First-principles data

We ran r2SCAN+D3(BJ)-ATM on Ca4Li2NPSe2 (I4/mmm, No. 139) and found that its volume of the conventional unit cell is 429.1 Å³, its number of formula units Z is 2 and its volume per atom is 21.46 Å³.

When CuGd2O6Ti (P21/m, No. 11) is calculated with r2SCAN+U, the volume of the conventional unit cell is 233.8 Å³ and the number of formula units Z is 2.